Calculated properties

According to r2SCAN, Zr5Pb3 (P63/mcm) has an elastic constant C11 of 177 GPa, an elastic constant C12 of 104 GPa, an elastic constant C13 of 44.5 GPa, an elastic constant C33 of 204 GPa and an elastic constant C44 of 41.3 GPa.
At the r2SCAN level, Ni4VNb4P4 (I4/m) shows an elastic constant C16 of 0.1 GPa.
According to r2SCAN, Al2CO (Pna21) has an elastic constant C11 of 321 GPa, an elastic constant C12 of 100 GPa, an elastic constant C13 of 110 GPa, an elastic constant C22 of 312 GPa, an elastic constant C23 of 81.5 GPa and an elastic constant C33 of 277 GPa.
At the r2SCAN level, In4B6O15 (R3) shows an elastic constant C15 of 1.7 GPa.